Simulation summary

Ba2Cu6P3 (space group P-62m) | DFT-PBEsol | cell volume (11 atoms): 209.5 Å³
Mg3Ir3Ga2 (space group Immm) | DFT-r2SCAN | cell volume: 240.3 Å³ | number of atoms in the cell: 16 | volume per atom: 15.02 Å³
TaRuS4 (space group P21/c) | MACE-MPA-0 (machine-learned potential) | cell volume (12 atoms): 201.7 Å³
Au2ZnGeTe4 (space group I-4) | DFT-HSE06 | cell volume: 478.7 Å³ | number of atoms in the cell: 16
K5In2SbTe4S4 (space group P-42m) | r²SCAN+rVV10 | cell volume: 504.8 Å³ | number of atoms in the cell: 16
CeBC (space group P212121) | DFT-r2SCAN | cell volume: 859.8 Å³ | number of formula units Z: 20
TiRuIr6 (space group P4/mmm) | vdW-DF | cell volume (Z = 1): 119.7 Å³
SnCGeSi5 (space group Pmm2) | PET-MAD-S 1.6 (machine-learned potential) | cell volume (Z = 1): 152.6 Å³
CsRbPtCl6 (space group F-43m) | r²SCAN+SOC | cell volume: 1053 Å³ | number of atoms in the cell: 36 | volume per atom: 29.26 Å³
ErCuO2 (space group P63/mmc) | DFT-r2SCAN | cell volume: 118.3 Å³ | number of atoms in the cell: 8 | volume per atom: 14.79 Å³
ZrRuAuZn (space group Pmmm) | DFT-r2SCAN | cell volume (4 atoms): 65.16 Å³
SrAuAs (space group P-6m2) | PET-OMat-S (machine-learned potential) | cell volume: 229.9 Å³ | number of formula units Z: 3
Cu3(OH)2F4 (space group P21/c) | DFT-r2SCAN | cell volume (22 atoms): 222.4 Å³ | volume per atom: 10.11 Å³
InTiN2 (space group P4/nmm) | DFT-r2SCAN | cell volume (Z = 20): 1266 Å³
HgNi2O4 (space group Fd-3m) | PBE+U | cell volume (Z = 8): 663.6 Å³
Pt2I3Br2Cl (space group P1) | DFT-r2SCAN | cell volume: 508.3 Å³ | number of formula units Z: 2